DFT results

DFT (r2SCAN) predicts that orthorhombic ScPtIn4 (Cmcm, No. 63) has a theoretical band gap with spin-orbit coupling of 0.00 eV. hybrid DFT (HSE06) predicts that monoclinic Hf2SbTe2 (P2_1/m, No. 11) has a theoretical band gap with spin-orbit coupling of 0.00 eV. DFT (r2SCAN) gives orthorhombic La2In3Sn3 (Pmmm, No. 47) a theoretical band gap with spin-orbit coupling of 0.00 eV. hybrid DFT (HSE06) predicts that monoclinic tungsten ditelluride (C2/m, No. 12) has a theoretical band gap with spin-orbit coupling of 0.08 eV. As measured, WTe2 (1T', 6-layer polytype) has a band gap of 0.06 eV (quantum spin Hall monolayer on bilayer graphene/6H-SiC, ARPES).